{"formula": "Mg14ZnCrO16", "sg": "Pmmm", "xc": "r²SCAN+U", "shear modulus [GPa]": 120, "Young's modulus [GPa]": 291, "Poisson ratio": 0.21, "density [g/cm³]": 3.93, "hydrostatic bulk modulus [GPa]": 167, "universal anisotropy index": 0.27}
{"formula": "Mg2CdIO6", "sg": "R3", "xc": "r2SCAN meta-GGA", "electron effective mass [electron masses]": 1.10}